## InAgPtBa in R3m, No. 160
r²SCAN results
Ba-site Vzz: -11.4 ×10²¹ V/m²
EFG asymmetry (Ba): 0.00
unsigned quadrupole coupling constant (QCC) of Ba: 65.0 MHz
highest Ba NQR frequency: 32.5 MHz
Ag-site Vzz: 13.8 ×10²¹ V/m²
EFG asymmetry (Ag): 0.00

## NbMnSr₂O₆ in I4/m, No. 87
r2SCAN+U results
splitting between the top valence band and the next same-spin band: 1.72 eV

## AgCo₄Ti₅ in P4/mmm, No. 123
r²SCAN results
modulus of elasticity in shear: 70.8 GPa
tensile modulus: 183 GPa
negative ratio of transverse to axial strain: 0.29
density: 6.86 g/cm^3
B: 146 GPa
AU: 0.16

## MoVCr₂O₆ in R3, No. 146, at 600 K
r2SCAN+U results
κL: 7.7 W/mK
lattice thermal conductivity without isotope scattering: 7.8 W/mK
phonon thermal conductivity κph in grains of size 100 nm: 5.5 W/mK
lattice contribution to the thermal diffusivity: 2.1 mm²/s
constant-volume heat capacity: 3.68 MJ/(m³ K)
heat-capacity-weighted mean anharmonic linewidth relative to frequency (%): 2.2

## ReK₂N₃ in Cmcm, No. 63
r²SCAN results
V/N: 20.4 Å³/atom

## Lu₆Ba₄O₁₃ in Iba2, No. 45
r2SCAN shifted to the HSE06 gap results
refractive index along the a axis at 589 nm: 1.94
refractive index n along [010] at λ = 589 nm: 1.98
refractive index along the c axis at 589 nm: 1.96

## CrPb₂F₆ in P1̄, No. 2
r2SCAN+U shifted to the HSE06 gap results
long-wavelength refractive index: 1.79
electronic part of the relative permittivity (εel): 3.19
n(589 nm): 1.82
double refraction at long wavelengths: 0.014
birefringence Δn at 589 nm: 0.016
Abbe's number: 38

## NbLa₂O₅ in Pnma, No. 62
r²SCAN results
La 5d orbital occupancy per atom: 1.1
DOS-weighted average of E − EF over occupied La 5d states: -5.69 eV
La 4f orbital occupancy per atom: 0.2
DOS-weighted average of E − EF over occupied La 4f states: -4.61 eV
Nb 4d orbital occupancy per atom: 2.8
DOS-weighted average of E − EF over occupied Nb 4d states: -5.76 eV